Calculations on the (0001) surface of hexagonal Dy3CuGeS7 in No. 173 (outermost layer S, subsurface 3 Dy and, on the other side, outermost layer Ge, subsurface 3 S) with r2SCAN meta-GGA yield a surface energy averaged over both terminations of 0.79 J m-2 and a mean surface stress (fxx + fyy)/2 (tension positive) of 1.2 N/m.
In the lab, P (black, Cmce) shows a bulk modulus of 30.4 GPa (298 K, isothermal). In the lab, P (molecular P4) shows a density of 1.82 g/cm³. In the lab, P (plastic crystal phase) shows a shear modulus of 1.8 GPa. In the lab, P (white, I-43m) shows a Young's modulus of 4.61 GPa and a Poisson's ratio of 0.335. Calculations on trigonal P in No. 164 with r2SCAN+rVV10 yield a shear modulus G of 29.3 GPa, a modulus of elasticity in tension of 68.3 GPa, a Poisson's ratio ν of 0.16, a calculated density of 2.38 g cm⁻³, a bulk modulus of 17.4 GPa and an AU of 11.